{"compound": "PbSn6GeS8", "space_group": "R3", "system": "light: lamp, lifetime: 1, gap: HSE06, bands: semilocal", "method": "HSE06, with r2SCAN's spin-orbit correction", "calculated absorber band gap in the cell [eV]": 1.18}
{"compound": "SrCaMgP2", "space_group": "Cmc21", "method": "HSE06, with r2SCAN's spin-orbit correction", "calculated absorber band gap in the cell [eV]": 1.82}